Simulation summary

Crystal & Symmetry & Case & Theory & Remark & Result \\
\hline
Pt5PbSi & #123 & holes in the valence band & HSE06+SOC & - & maximum S²σ/τ at 300 K 0.17 ×10¹⁰ W/(m K² s); maximum S²σ/τ at 600 K 0.46 ×10¹⁰ W/(m K² s); maximum S²σ/τ at 900 K 1.2 ×10¹⁰ W/(m K² s) \\
Cu2HgGeSeS3 & #8 & electron carriers & HSE06+SOC & - & maximum S²σ/τ at 300 K 1.4 ×10¹⁰ W/(m K² s); maximum S²σ/τ at 600 K 6.3 ×10¹⁰ W/(m K² s); maximum S²σ/τ at 900 K 15 ×10¹⁰ W/(m K² s) \\
K4ZnAs2 & #166 & electron carriers & r2SCAN+SOC & - & maximum S²σ/τ at 300 K 2.1 ×10¹⁰ W/(m K² s); maximum S²σ/τ at 600 K 5.9 ×10¹⁰ W/(m K² s); maximum S²σ/τ at 900 K 11 ×10¹⁰ W/(m K² s) \\
P2Te2O9 & #9 & electron carriers & HSE06+SOC & The electrons are so heavy that they may hop rather than move in bands, which the calculation assumes & maximum S²σ/τ at 300 K 5.9 ×10¹⁰ W/(m K² s); maximum S²σ/τ at 600 K 9.6 ×10¹⁰ W/(m K² s); maximum S²σ/τ at 900 K 9.7 ×10¹⁰ W/(m K² s) \\
Ba2BiNbO6 & #148 & holes in the valence band & r2SCAN+SOC & - & maximum S²σ/τ at 300 K 11 ×10¹⁰ W/(m K² s); maximum S²σ/τ at 600 K 32 ×10¹⁰ W/(m K² s); maximum S²σ/τ at 900 K 56 ×10¹⁰ W/(m K² s) \\
Zn5In2S8 & I-4m2 & holes & r2SCAN+SOC & - & maximum S²σ/τ at 300 K 17 ×10¹⁰ W/(m K² s); maximum S²σ/τ at 600 K 38 ×10¹⁰ W/(m K² s); maximum S²σ/τ at 900 K 47 ×10¹⁰ W/(m K² s) \\
trigonal lithium potassium sulphate & - & holes in the valence band & r2SCAN+SOC & - & maximum S²σ/τ at 300 K 17 ×10¹⁰ W/(m K² s); maximum S²σ/τ at 900 K 19 ×10¹⁰ W/(m K² s) \\
strontium pyrotantalate & #36 & electron carriers & r2SCAN+SOC & - & maximum S²σ/τ at 300 K 4.3 ×10¹⁰ W/(m K² s); maximum S²σ/τ at 600 K 9.0 ×10¹⁰ W/(m K² s); maximum S²σ/τ at 900 K 18 ×10¹⁰ W/(m K² s) \\